Sr2Pt4As3 in No. 119 / r²SCAN / theoretical density: 10.53 g/cm3 / energy above the convex hull of competing phases: 24 meV per atom / crystal binding energy relative to isolated atoms: 4.79 eV/atom / electronic DOS g(E_F): 0.54 per eV per atom
rock-salt BaS in Fm-3m / r²SCAN / theoretical density: 4.24 g/cm3 / energy above the convex hull of competing phases: -330 meV per atom / crystal binding energy relative to isolated atoms: 4.92 eV/atom [measured: density 4.25 g/cm³, cohesive energy 217.6 kcal/mol]
Ca2(CN2)F2 in P-3m1 / r²SCAN+rVV10 / theoretical density: 2.69 g/cm3 / energy above the convex hull of competing phases: 11 meV per atom / crystal binding energy relative to isolated atoms: 5.79 eV/atom
CsAlTa4Te4 in No. 83 / r²SCAN+rVV10 / theoretical density: 7.77 g/cm3 / energy above the convex hull of competing phases: 45 meV per atom / crystal binding energy relative to isolated atoms: 5.37 eV/atom / electronic DOS g(E_F): 0.11 per eV per atom
VNi20Al2B6 in No. 225 / r²SCAN / theoretical density: 7.98 g/cm3 / energy above the convex hull of competing phases: -8 meV per atom / crystal binding energy relative to isolated atoms: 5.27 eV/atom / electronic DOS g(E_F): 0.50 per eV per atom
Nb6AlSb in No. 200 / r²SCAN / theoretical density: 8.16 g/cm3
a-Te72Ge12Sb11Se5 / r²SCAN+rVV10 (remark: a learned potential made the glass) / mass per unit volume: 5.62 g/cm3
CoIr3 in P63/mmc / r²SCAN / theoretical density: 19.43 g/cm3 / energy above the convex hull of competing phases: 46 meV per atom / crystal binding energy relative to isolated atoms: 6.48 eV/atom / electronic DOS g(E_F): 0.84 per eV per atom
Si31P2Se31S32 in No. 1 / optB86b-vdW / theoretical density: 3.08 g/cm3 / energy above the convex hull of competing phases: 30 meV per atom
Ti2NH in No. 156 / r²SCAN / theoretical density: 4.78 g/cm3 / energy above the convex hull of competing phases: -51 meV per atom / crystal binding energy relative to isolated atoms: 5.43 eV/atom / electronic DOS g(E_F): 0.25 per eV per atom
CoWO3(SeO4) in No. 8 / r²SCAN+U+rVV10 / theoretical density: 5.23 g/cm3 / energy above the convex hull of competing phases: 205 meV per atom
Ca3Ga2Si2 in No. 71 / r²SCAN / theoretical density: 3.19 g/cm3 / energy above the convex hull of competing phases: -1 meV per atom / crystal binding energy relative to isolated atoms: 3.65 eV/atom / electronic DOS g(E_F): 0.24 per eV per atom